Calculated properties

| formula | case | functional | avg. transverse strain εT [%] |
|---|---|---|---|
| α-Mg3Sb2 | +2% uniaxial strain along [11-20] | r²SCAN | -0.597 |